First-principles data

Calculations on CsCl-type LaSb with DFT-PBEsol yield a cell volume V of 59.34 Å³, a number of atoms in the cell of 2 and a volume per atom of 29.67 Å³.

With DFT-PBEsol, we obtain for Sr2AgSn (space group C2) a volume of the conventional unit cell (8 atoms) of 256.2 Å³ and a volume per atom of 32.03 Å³.

With DFT (r2SCAN), we obtain for rhombohedral Ca2 O6 Os1 Pb1 (space group R3) a conventional cell volume (hexagonal axes, Z = 3) of 432.3 Å³.

Calculations on hexagonal Al2 P1 Zr6 (space group P-62m) with AM05 yield a volume of the conventional unit cell of 178.8 Å³ and a number of atoms in the cell of 9.

Calculations on rhombohedral Bi6 Ca1 Pb2 Te24 Y7 (space group R3m) with r²SCAN+rVV10 yield a unit cell volume (hexagonal axes) of 4159 Å³, a number of atoms in the cell of 120 and a volume per atom of 34.66 Å³.

With PET-MAD-S 1.6 (machine-learned potential), we obtain for Nb6AsP5 (space group Cm) a unit cell volume of 389.7 Å³ and a number of atoms in the cell of 24.

Calculations on WMoRu2 (space group Pmmm) with LAK yield a volume of the unit cell of 60.64 Å³ and a number of atoms in the cell of 4.

With PET-MAD-S 1.6 (machine-learned potential), we obtain for TaGa3 (space group I4/mmm) a volume of the conventional unit cell of 123.6 Å³ and a number of formula units Z of 2.

Calculations on tetragonal Mg1 N2 Ta1 (space group I41/amd) with hybrid DFT (HSE06) yield a unit-cell volume of 161.3 Å³ and a number of formula units Z of 4.

With MACE-MPA-0 (machine-learned potential), we obtain for orthorhombic Fe1 Mn1 Ni2 (space group Pmmm) (remark: doubtful: it relaxed to a cell whose proportions differ from the given one's by over 8%) a cell volume V (Z = 1) of 46.29 Å³ and a volume per atom of 11.57 Å³.

Calculations on In2Ga3Sb3As2 (space group R3m) with hybrid DFT (HSE06) yield a cell volume V (hexagonal axes) of 865.0 Å³ and a number of atoms in the cell of 30.

With PET-OMat-S (machine-learned potential), we obtain for MoSb2 (space group Pnnm) a volume of the unit cell of 147.1 Å³ and a number of formula units Z of 2.

With DFT-PBEsol, we obtain for Rb2TlPb3F9 (space group P31m) a volume of the conventional unit cell (15 atoms) of 289.9 Å³.

Calculations on Ti4AlSi4Ge3 (space group C2) with PET-OMat-S (machine-learned potential) yield a volume of the unit cell of 364.0 Å³ and a number of atoms in the cell of 24.

With r²SCAN+rVV10, we obtain for orthorhombic Cl6 Cs2 Hg1 Np1 (space group Pmmn) a volume of the conventional unit cell (Z = 2) of 790.6 Å³.

With r²SCAN+rVV10, we obtain for rhombohedral Ba10 Ge2 O11 (space group R-3m) a volume of the unit cell (hexagonal axes) of 1437 Å³ and a number of atoms in the cell of 69.

Calculations on Ti3AlC (space group Pm-3m) with PET-MAD-S 1.6 (machine-learned potential) yield a unit cell volume of 72.37 Å³ and a number of atoms in the cell of 5.

With DFT-PBE, we obtain for rhombohedral ordered PbTe0.5S0.5 (space group R-3m) a unit cell volume (hexagonal axes, 12 atoms) of 371.1 Å³.

With DFT (r2SCAN), we obtain for RuPd2Al3 (space group P-3m1) a unit cell volume (6 atoms) of 82.74 Å³.

With DFT (LDA), we obtain for triclinic Ag4 S2 Se1 Te3 Ti2 (space group P1) a volume of the conventional unit cell of 285.5 Å³ and a number of atoms in the cell of 12.

Calculations on tetragonal Pt8 W1 (space group I4/mmm) with DFT-PBEsol yield a volume of the unit cell (18 atoms) of 270.6 Å³.

Calculations on cubic Ag1 Mg1 Y2 (space group Fm-3m) with hybrid DFT (HSE06) yield a unit cell volume (Z = 4) of 415.3 Å³.

Calculations on C5FeSe5 (space group C2/c) with rVV10 yield a conventional cell volume of 1070 Å³, a number of formula units Z of 4 and a volume per atom of 24.31 Å³.

With r²SCAN+rVV10, we obtain for trigonal H2 Hf1 O6 P2 (space group P-3m1) a unit cell volume of 134.3 Å³ and a number of formula units Z of 1.

Calculations on In2Ga3As4Sb (space group R3m) with DFT-PBEsol yield a conventional cell volume (hexagonal axes) of 782.4 Å³ and a number of formula units Z of 3.

Calculations on Pd2Si (space group P-62m) with DFT (r2SCAN) yield a volume of the unit cell (9 atoms) of 127.1 Å³ and a volume per atom of 14.12 Å³.

Calculations on WMo (space group C2/m) with MACE-MPA-0 (machine-learned potential) yield a cell volume (12 atoms) of 190.3 Å³ and a volume per atom of 15.85 Å³.

With DFT-PBEsol, we obtain for IrAgCuIn (space group Pmmm) a volume of the unit cell of 61.24 Å³, a number of atoms in the cell of 4 and a volume per atom of 15.31 Å³.

Calculations on tetragonal Au4 Ca1 Pt2 (space group I4/mmm) with DFT (r2SCAN) yield a cell volume of 259.7 Å³ and a number of formula units Z of 2.

With PET-OMat-S (machine-learned potential), we obtain for tetragonal Cd1 Mg2 O4 Zn1 (space group P4/mmm) a cell volume V of 88.58 Å³ and a number of formula units Z of 1.

Calculations on rhombohedral Cd2 Cl6 V1 (space group R-3) with r²SCAN+U+rVV10 yield a conventional cell volume (hexagonal axes, Z = 3) of 639.9 Å³.

With PET-OMat-S (machine-learned potential), we obtain for orthorhombic Cd2 Se1 Te1 (space group Pmn21) a cell volume V of 263.9 Å³, a number of formula units Z of 2 and a volume per atom of 32.99 Å³.